{"compound": "Mg2InIrO6", "space_group": "R3", "method": "r2SCAN", "C11 [GPa]": 283, "C12 [GPa]": 128, "C13 [GPa]": 117, "C33 [GPa]": 251, "C44 [GPa]": 79.6, "C14 [GPa]": 4.9}
{"compound": "Fe4Rh3Pd", "space_group": "P4/mmm", "method": "r2SCAN", "per-atom electron population of the occupied Fe(3d) states": 6.4, "centroid of the occupied Fe 3d PDOS (E_F = 0) [eV]": -3.83, "per-atom electron population of the occupied Rh(4d) states": 8.4, "centroid of the occupied Rh 4d PDOS (E_F = 0) [eV]": -3.21, "per-atom electron population of the occupied Pd(4d) states": 9.4, "centroid of the occupied Pd 4d PDOS (E_F = 0) [eV]": -3.74}